* KFeSiO4 in Cc, start: r²SCAN: G0W0 from r2SCAN G0W0 quasiparticle band gap (r2SCAN starting point) 5.24 eV, minimum spin-conserving direct band gap (r2SCAN+G0W0) 5.24 eV, spin splitting of the conduction band edge (r2SCAN+G0W0) 0.00 eV, valence band edge spin splitting (G0W0 on r2SCAN) 0.00 eV